DFT results

When Sr5Si2BrF in I4/mcm is calculated with DFT (r2SCAN), the unit cell volume is 1149 Å³, the number of formula units Z is 4 and the volume per atom is 31.93 Å³. When Mg2Co12Ni8GaB6 in Fm-3m is calculated with DFT (r2SCAN), the unit cell volume is 1155 Å³ and the number of formula units Z is 4.